First-principles data

r2SCAN+U+rVV10 predicts that BeCrSnF6 (P1) has a valence-band effective DOS at 300 K of 1.1e+21 cm⁻³, a splitting between the top valence band and the next same-spin band of 0.70 eV and an energy spacing ΔE between the α- and β-spin valence-band tops of 1.95 eV.